Calculated properties

tetragonal Fe₅Pb (space group No. 123)
functional: r²SCAN+rVV10
volume of the conventional unit cell: 84.30 Å³
number of atoms in the cell: 6

tetragonal MnRh₂Ga₄ (space group No. 123)
functional: BEEF-vdW
volume of the conventional unit cell: 108.1 Å³
number of atoms in the cell: 7

cubic MgZr₂Te (space group No. 225)
functional: r²SCAN+rVV10
volume of the conventional unit cell: 350.2 Å³
number of formula units Z: 4

orthorhombic Cs₂Co₃S₄ (space group No. 72)
functional: r²SCAN+rVV10
volume of the conventional unit cell (Z = 4): 859.7 Å³

tetragonal ThPt₂Si₂ (space group No. 129)
functional: SevenNet-l3i5 (machine-learned potential)
volume of the conventional unit cell (10 atoms): 181.3 Å³

monoclinic Mg₃Co₂Ga₇ (space group No. 15)
functional: DFT (r2SCAN)
volume of the conventional unit cell: 779.0 Å³
number of formula units Z: 4

tetragonal Ti₂Ge (space group No. 140)
functional: DFT-PBEsol
volume of the conventional unit cell (Z = 4): 189.4 Å³

orthorhombic TaWMo₂ (space group No. 44)
functional: DFT (r2SCAN)
volume of the conventional unit cell (Z = 2): 129.5 Å³

orthorhombic TiNbO₄ (space group No. 65)
functional: CHGNet 0.3.0 (machine-learned potential)
volume of the conventional unit cell (Z = 2): 138.0 Å³

CH6F6N3As (space group R-3m)
functional: r²SCAN+rVV10
volume of the conventional unit cell (hexagonal axes, 102 atoms): 940.9 Å³

rhombohedral CuI (space group No. 166)
functional: HSE06+D3
volume of the conventional unit cell (hexagonal axes, 12 atoms): 301.7 Å³

Hf2ZrV2O10 (space group R3m)
functional: DFT-PBEsol
volume of the conventional unit cell (hexagonal axes): 443.6 Å³
number of atoms in the cell: 45
volume per atom: 9.859 Å³

VReS3Se (space group P3m1)
functional: HSE06+D3(BJ)
volume of the conventional unit cell: 95.38 Å³
number of atoms in the cell: 6

orthorhombic Sc₂Se₃ (space group No. 71)
functional: DFT (r2SCAN)
volume of the conventional unit cell: 327.5 Å³
number of atoms in the cell: 10

orthorhombic VOsSi (space group No. 62)
functional: DFT (r2SCAN)
volume of the conventional unit cell: 166.4 Å³
number of formula units Z: 4
volume per atom: 13.87 Å³

hexagonal ZnWN₂ (space group No. 186)
functional: r²SCAN+rVV10
volume of the conventional unit cell (Z = 2): 83.84 Å³